Calculated properties

Task: estimate the r2SCAN+U result for CoGaTeO₆ (P4₂nm, #102).
Answer: mean on site force constant (Co) 466 N/m, mean on site force constant (Ga) 286 N/m, mean on site force constant (Te) 703 N/m and mean on site force constant (O) 282 N/m

Q: What does r2SCAN meta-GGA give for thallium gold sulfide (Tl₂Au₄S₃) (Pmmn, #59)?
A: The mean on site force constant (Tl) is 28 N/m, the mean on site force constant (Au) is 122 N/m and the mean on site force constant (S) is 159 N/m.

Q: What does r2SCAN meta-GGA give for magnesium indium phosphide (MgIn₂P₂) (P6₃/mmc, #194)?
A: The mean on site force constant (Mg) is 43 N/m, the mean on site force constant (In) is 118 N/m and the mean on site force constant (P) is 107 N/m.

Task: estimate the r2SCAN meta-GGA result for CsZn₄(BO₃)₃ (P2/c, #13).
Answer: mean on site force constant (Cs) 38 N/m, mean on site force constant (Zn) 194 N/m, mean on site force constant (B) 615 N/m and mean on site force constant (O) 336 N/m